the relaxation of a second structure type (r²SCAN) predicts that CuF₂Li (space group R3̄m, No. 166) has a DFT band gap change on transformation to the chalcopyrite structure of -2.10 eV and a (V_chalcopyrite − V_original)/V_original of 9.9 %.